Computed values

CrSeBr (Pmmn) was studied in Boltzmann equation in r2SCAN+rVV10 (remark: without scattering by spins), where its maximum-to-minimum directional phonon thermal conductivity ratio at 300 K from vdW-corrected r²SCAN equals 18.0, its κ_lat along the lowest-conductivity axis (T = 300 K, BTE, r²SCAN) equals 0.97 W/mK and its isotropic average of the lattice thermal conductivity tensor at 300 K (Boltzmann transport, r2SCAN meta-GGA) equals 9.04 W/mK.